Computed values

Q: What does optB86b-vdW give for cubic zirconium ruthenium carbide (ZrRu₃C) (Pm-3m, cubic)?
A: The unit cell volume (5 atoms) is 67.60 Å³.

Q: What does DFT (LDA) give for cubic AlYZn₂ intermetallic (Fm-3m, cubic)?
A: The volume of the unit cell is 270.5 Å³ and the number of formula units Z is 4.